Crystal & Space group & Functional & Density of states at the Fermi level [per eV per atom] \\
\hline
orthorhombic Zr4Ga2Al9Si & No. 47 & DFT-r2SCAN & 0.27 \\
orthorhombic FePt3 & No. 59 & DFT-r2SCAN & 0.65 \\
cubic ScMgNiZn & No. 216 & DFT-r2SCAN & 0.58 \\
tetragonal Ti2Ir2In & No. 127 & DFT-r2SCAN & 0.68 \\